Computed values

| Crystal | Space group | Method | Result |
|---|---|---|---|
| Fe1 Pd1 Pt1 Ta1 | I-4m2, #119 | PET-OMat-S (machine-learned potential) | cell volume 119.5 Å³; number of formula units Z 2 |
| BaZnF4 | Cmcm | r2SCAN meta-GGA | cell volume (Z = 4) 347.5 Å³ |
| Ca1 Ga8 Y3 | R3m, #160 | PET-OMAD-S (machine-learned potential) | cell volume (hexagonal axes, Z = 3) 691.4 Å³; volume per atom 19.21 Å³ |
| O8 Ti3 Zr1 | Pmmm, #47 | rigid-ion Morse (force field) | cell volume (12 atoms) 133.1 Å³ |
| Cd5 S2 Te4 Zn1 | P3m1, #156 | HSE06 hybrid DFT | cell volume 369.6 Å³; number of formula units Z 1; volume per atom 30.80 Å³ |
| Co1 Fe2 Pt6 Zr3 | C2/m, #12 | r2SCAN meta-GGA | cell volume 373.3 Å³; number of atoms in the cell 24 |
| Bi7 Lu8 Nb1 O32 | C2, #5 | r2SCANh | cell volume (Z = 2) 1189 Å³ |
| S3 Se1 Sr4 | C2/m, #12 | r2SCAN+rVV10 | cell volume 447.8 Å³; number of formula units Z 2 |
| double perovskite Ca3WO6 | - | DFT-LDA | cell volume 245.0 Å³; number of formula units Z 2 |
| Heusler TaRu2Al | - | r2SCAN meta-GGA | cell volume 232.8 Å³; number of formula units Z 4; volume per atom 14.55 Å³ |
| Cl6 Cs1 In1 K2 | R3, #146 | PET-MAD-S 1.6+D3(BJ) (machine-learned potential) | cell volume (hexagonal axes) 1003 Å³; number of formula units Z 3; volume per atom 33.44 Å³ |
| O1 Pb1 | Amm2, #38 | B1WC | cell volume 287.4 Å³; number of formula units Z 6 |